Simulation summary

OFR2 predicts that a neutral Au-on-Ga antisite defect (site 2 of 2) in Sc4AuGa3 (P4/mmm) (32-atom cell, from the pure elements) (remark: doubtful: it includes the strain energy of another functional's geometry) has a defect formation energy of -0.6 eV.
r2SCAN predicts that Zr2ZnN (Cmcm) has a CIELAB lightness of 78, a CIELAB a* of 3, a CIE 1976 b* coordinate of 1 and a CIELAB chroma C* of 3.
r2SCAN gives Y3CuGeSe7 (P6_3) an electron effective mass mn* (density of states) of 0.83 m₀, an effective DOS Nc (T = 300 K) of 1.9e+19 per cm³, an energy distance from the lowest conduction band to the next of 0.45 eV, a hole effective mass of 0.98 m₀, a valence-band density-of-states effective mass of 1.7 m₀ and an effective density of states for holes at T = 300 K of 5.6e+19 per cm³.
r2SCAN+rVV10 gives LiCe2Br6 (C2/m) an average QTAIM atomic volume of Li of 4.5 Å^3, an average QTAIM atomic volume of Ce of 22.1 Å^3 and an average QTAIM atomic volume of Br of 37.9 Å^3.
r2SCAN gives D03 TaW3 an intrinsic resistivity at 300 K of 5 μΩ-cm.
r2SCAN predicts that Li2CuBrCl2 (Cmc21) has an E_hull of 40 meV atom⁻¹, an E_coh per atom of 3.30 eV atom⁻¹ and a crystal density of 2.97 g/cm3.
r2SCAN gives Ba2Sc2O5 (P4/mmm) a modulus of rigidity (G) of 50.5 GPa, a Young modulus of 132 GPa, a Poisson's ratio ν of 0.31, a crystal density of 5.23 g/cm3, a bulk modulus B of 114 GPa and a universal anisotropy of 1.8.
r2SCAN predicts that HfNbMnCo (F-43m) has a total magnetic moment per atom of 0.3 μ_B/atom.
r2SCAN predicts that pyrochlore dysprosium ruthenate (at 300 K) has a phonon frequency below which 50% of the heat is carried for a grain size of 100 nm of 62 cm⁻¹ and a phonon frequency below which 90% of the heat is carried for a grain size of 100 nm of 249 cm⁻¹.
PBEsol+U predicts that EuHgSnS4 (Ama2) has a total (electronic + ionic) dielectric constant of 14.
r2SCAN+U predicts that HgNiGe2O6 (C2/c) has an unsigned on-site spin magnetic moment (Ni, w/ SOC) of 1.72 μ_B.
PBEsol gives BaLaCd2Sn2 (P-3m1) a lowest zone-center optical phonon frequency (negative if imaginary) of 33.12 cm⁻¹, a phonon resistivity ρph perpendicular to c at T = 300 K of 61.00 μΩ-cm, a phonon-limited resistivity along the c axis at 300 K of 475.0 μΩ-cm, an electron-phonon interaction constant lambda of 0.597 and an electronic MFP λe (T = 300 K) of 3.349 nm.